the (012) NiZn₂ surface (Pnma) was studied in RPBE (remark: relaxed again to a volume 8% larger than its try's), where its adsorption energy of O by RPBE equals 0.07 eV, its adsorption energy of CO by RPBE equals -1.31 eV and its adsorption energy of O less that of CO by RPBE equals 1.38 eV.

CrLa₃O₆S₃W (P6₃/m) was studied in HSE, where its theoretical least direct gap equals 2.69 eV and its theoretical band gap with spin-orbit coupling equals 2.61 eV.

CdNpO₆Sc (P3̄1c) was studied in r²SCAN, where its mean Bader basin volume (Cd) equals 15.0 Å³, its mean Bader basin volume (Sc) equals 8.5 Å³, its mean Bader basin volume (Np) equals 13.3 Å³ and its mean Bader basin volume (O) equals 14.1 Å³.

monolayer SnSe on W(110) was studied in r²SCAN+rVV10 with HSE06 band edges (remark: the sheet didn't stay whole; this method failed a lab check: a barrier's change between two contacts, against spectra), where its electron barrier equals 0.84 eV and its hole barrier equals 0.706 eV.